Calculated properties

Crystal  Space group  Case  Functional  Remark  Result
orthorhombic yttrium tungstate  -  Y_i  r²SCAN with HSE06 band edges  further charges may be stable  photoluminescence linewidth at room temperature for recombination of a valence-band hole with the defect in charge state +2 0.81 eV
Sr3ScP3  P21/c  P vacancy, site 4e at 0.38 0.08 0.66  r²SCAN+rVV10 with HSE06 band edges  -  photoluminescence linewidth at room temperature for recombination of a conduction-band electron with the defect in charge state +2 0.30 eV
Mg2In2Se5  P-3m1  In on Se's site, site 2d at 1/3 2/3 0.4  r²SCAN+rVV10 with HSE06 band edges  further charges may be stable  photoluminescence linewidth at room temperature for recombination of a valence-band hole with the defect in charge state 0 0.34 eV
C7H10Al3FNO12P3  #2  V_H, 2i position, fractional coordinates 0.07, 0.42, 0.41  r²SCAN+rVV10 with HSE06 band edges  -  photoluminescence linewidth at room temperature for recombination of a valence-band hole with the defect in charge state -1 0.74 eV
TiO2(B)  C2/m  O vacancy, site 4i at 0.13 0 0.5  r²SCAN with HSE06 band edges  further charges may be stable  photoluminescence linewidth at room temperature for recombination of a valence-band hole with the defect in charge state +1 0.69 eV
orthorhombic perovskite strontium hafnate  #62  Nb_Hf  HSE06  -  photoluminescence linewidth at room temperature for recombination of a valence-band hole with the defect in charge state 0 0.72 eV
ottemannite tin sesquisulfide  #62  N_S, multiplicity 4, Wyckoff letter c, fractional position 0.02, 0.25, 0.39  HSE06  -  photoluminescence linewidth at room temperature for recombination of a conduction-band electron with the defect in charge state 0 0.38 eV
antifluorite beryllium carbide  -  V_C  r²SCAN with HSE06 band edges  further charges may be stable  photoluminescence linewidth at room temperature for recombination of a valence-band hole with the defect in charge state +1 0.48 eV
clinoenstatite (magnesium metasilicate)  #14  Al_Si, Wyckoff 4e, x = 0.05, y = 0.16, z = 0.82  HSE06  -  photoluminescence linewidth at room temperature for recombination of a conduction-band electron with the defect in charge state 0 0.83 eV
BGO (bismuth germanate)  -  Ni_Ge  r²SCAN with HSE06 band edges  further charges may be stable  photoluminescence linewidth at room temperature for recombination of a valence-band hole with the defect in charge state -2 0.60 eV
double perovskite calcium magnesium tungstate  -  Mg_W  r²SCAN with HSE06 band edges  further charges may be stable  photoluminescence linewidth at room temperature for recombination of a conduction-band electron with the defect in charge state -1 0.52 eV
orthorhombic scandium molybdate  -  Mg_Sc  r²SCAN with HSE06 band edges  -  photoluminescence linewidth at room temperature for recombination of a conduction-band electron with the defect in charge state 0 0.68 eV
monoclinic hafnium oxide  #14  F_O, Wyckoff 4e, x = 0.43, y = 0.17, z = 0.66  DD-RSH-CAM  -  photoluminescence linewidth at room temperature for recombination of a valence-band hole with the defect in charge state 0 0.67 eV
scandium(III) sulfide (Sc2S3)  #2  P_S, 2i position, fractional coordinates 0.01, 0.71, 0.88  r²SCAN with HSE06 band edges  -  photoluminescence linewidth at room temperature for recombination of a conduction-band electron with the defect in charge state 0 0.39 eV
Pd3 Rb2 Se4  #70  F_Se  r²SCAN+rVV10 with HSE06 band edges  -  photoluminescence linewidth at room temperature for recombination of a conduction-band electron with the defect in charge state +1 0.28 eV
Mg2GeSe4  Pnma  N on Se's site, site 4c at 0.07 0.25 0.75  r²SCAN with HSE06 band edges  further charges may be stable  photoluminescence linewidth at room temperature for recombination of a conduction-band electron with the defect in charge state 0 0.46 eV